Calculated properties

r²SCAN+rVV10 gives the (130) surface of RbBiZnTe3 in Cmcm a surface IE (semilocal DFT) of 4.65 eV and a surface semi-local DFT electron affinity (EA) of 4.05 eV. r²SCAN predicts that the (012) facet of ScBiO₄ in Pca2₁, No. 29 has a surface IE (semilocal DFT) of 7.45 eV and a surface semi-local DFT electron affinity (EA) of 5.92 eV. r²SCAN predicts that the (010) facet of yttrium orthoaluminate (YAlO₃) in Pnma, No. 62 (remark: about 0.3 eV less on a face of like energy) has a surface IE (semilocal DFT) of 7.05 eV and a surface semi-local DFT electron affinity (EA) of 0.80 eV. r²SCAN+rVV10 predicts that the (100) surface of Ho2O2Te in I4/mmm (against: TiO2) (remark: 4f levels left out) has a surface IE (semilocal DFT) of 4.14 eV and a surface semi-local DFT electron affinity (EA) of 2.79 eV.